Computed values

Formula; Symmetry; Case; lab value; Functional; Remark; Result
Gd2BiO2; I4/mmm; -2% biaxial strain in the (001) plane; -; HSE12s; -; magnetic moment per atom 2.81 μ_B/atom
Y3GaC; Pm-3m; -; -; r2SCAN meta-GGA; -; E_f -0.66 eV atom⁻¹
Y2ScFe9; R-3m; -; -; SevenNet-0 (machine-learned potential); -; E_f -0.16 eV atom⁻¹
hafnium silicate (HfSiO4); I41/amd; boron–titanium complex (B_Si–Ti_Hf); -; HSE06 hybrid DFT; the host may rearrange around B_Si–Ti_Hf(+2); pair binding energy ((B_Si-Ti_Hf)^{+2} formed from B_Si^{+1} + Ti_Hf^{+1}, positive means attraction) 0.37 eV
CuGaTeS; Cc; vanadium substitutional on copper, in the growth that favours it most; -; r2SCAN with HSE06 band edges; -; "ΔE_f(q = +2) with the Fermi energy at the VBM 0.61 eV; ΔE_f(q = +1) with the Fermi energy at the VBM 0.83 eV; ΔE_f(q = 0) with the Fermi energy at the VBM 2.20 eV; ΔE_f(q = -1) with the Fermi energy at the VBM 3.96 eV; ΔE_f(q = -2) with the Fermi energy at the VBM 5.74 eV; ΔE_f(q = -3) with the Fermi energy at the VBM 7.74 eV"
PrRu4P12; Im-3; -; -; vdW-DF-cx; -; "polycrystalline shear modulus G 104 GPa; polycrystalline elastic modulus E 261 GPa; polycrystalline Poisson's ratio ν 0.251; c11 313 GPa; c12 105 GPa; c13 105 GPa"
Ca2BiO2(AsO4); Cmc21; tin substitutional on bismuth; -; HSE06 hybrid DFT; -; "(+1/0) defect level above the top of the valence band 2.13 eV; (+1/0) defect level below the bottom of the conduction band 2.40 eV; (0/-1) defect level above the top of the valence band 2.41 eV; (0/-1) defect level below the bottom of the conduction band 2.12 eV"
NdCrO4; I41/amd; -; -; r2SCAN+U; "4f levels left out; 4f moments left out"; "band gap pressure coefficient 0.7 meV/GPa; calculated dE_g/d ln V -0.08 eV; calculated volume deformation potential of the minimum direct band gap -0.08 eV; volume dependence of the magnetic moment, ∂ln m/∂ln V 0.19; bulk modulus 123 GPa"
GeSeS; P21/c; at 600 K; -; r2SCAN+rVV10; -; "median v_g (heat carriers, lowest-κ direction) 0.98 km s⁻¹; median phonon scattering time for heat-carrying modes in the direction of poorest heat conduction 9.2 ps"
GaAl4Sb5; Imm2; oxygen substitutional on antimony, site 4d at 0 0.1 0.75; -; r2SCAN+rVV10 with HSE06 band edges; further charges may be stable; "(+1/-1) defect level above the top of the valence band 0.49 eV; (+1/-1) defect level below the bottom of the conduction band 1.11 eV"
C7H8N6O2S; P-1; -; -; r2SCAN+rVV10; -; "elastic stiffness constant C44 11.0 GPa; elastic stiffness constant C55 12.0 GPa; elastic stiffness constant C66 11.7 GPa; elastic stiffness constant C14 -3.9 GPa; elastic stiffness constant C15 -8.1 GPa; elastic stiffness constant C16 6.2 GPa"
La4Ag3Zn; P4/mmm; -; -; r2SCAN meta-GGA; -; "modulus of rigidity (G) 20.1 GPa; Young's modulus (Y) 53.6 GPa; Poisson's coefficient ν 0.33; calculated density 7.15 g/cm3; bulk modulus 53.3 GPa; universal anisotropy index A^U 0.43"
LaPd3S4; Pm-3n; (100) surface, ending in half a plane of LaPd2 over PdS4; -; r2SCAN meta-GGA; -; "vertical relaxation of surface lanthanum (negative towards the centre of the slab) -0.34 Å; vertical relaxation of surface palladium (negative towards the centre of the slab) -1.23 Å"
AgPuBr6; C2/m; -; -; r2SCAN+rVV10; -; "hole effective mass m_h* at 2° to the [101] axis 0.78 m_e; hole effective mass m_h* at 2° to the [10−1] axis 10 m_e; hole effective mass along [010] 28 m_e"
TlCuHfSe3(011) surface; Cmcm; Cu termination above Se; -; r2SCAN meta-GGA; -; vertical relaxation of surface copper (negative towards the centre of the slab) -0.28 Å
La2AuZn2; C2/m; -; -; r2SCAN meta-GGA; -; N(E_F) including spin-orbit coupling 0.72 per eV per atom
CaAuBi; P63mc; -; -; r2SCAN+rVV10; -; E_f -0.76 eV atom⁻¹
Au6Al2Ge; C2/m; -; -; r2SCAN meta-GGA; -; ρλ along the worst axis 20.8 ×10⁻¹⁶ Ω m²
NdGaO3; Pnma; -; band gap 3.8 eV (single crystal); MS2; 4f levels left out; calculated band gap 4.06 eV
Cs2RbAu3; P4/mmm; -; -; r2SCAN shifted to the HSE06 gap; -; "RI at 589 nm (polarization ⊥ c) 3.08; n_c(589 nm) 3.17"
Rb2U3HfO12; R-3m; -; -; r2SCAN shifted to the HSE06 gap; -; "n(0) 1.94; high-frequency dielectric constant 3.77; real refractive index (589 nm) 2.00; Δn(λ → ∞) 0.001; refractive-index anisotropy at 589 nm 0.012; Abbe's number 23"
SrSnSi3O9; P-6c2; p-type transport; -; HSE06 + SOC; -; "S at carrier concentration 1e+18 cm⁻³ and T = 900 K 791 μV K⁻¹; S at carrier concentration 1e+19 cm⁻³ and T = 900 K 593 μV K⁻¹; S at carrier concentration 1e+20 cm⁻³ and T = 900 K 394 μV K⁻¹; S at carrier concentration 1e+21 cm⁻³ and T = 900 K 195 μV K⁻¹"
MgMnCu4Ga2; P4/mmm; -; -; r2SCAN meta-GGA; -; "modulus of rigidity (G) 40.5 GPa; Young's modulus (Y) 108 GPa; Poisson's coefficient ν 0.34; calculated density 7.34 g/cm3; bulk modulus 113 GPa; universal anisotropy index A^U 6.0"
Sc2GaF9; P-3m1; -; -; r2SCAN meta-GGA; -; static dielectric constant ε_0 6.7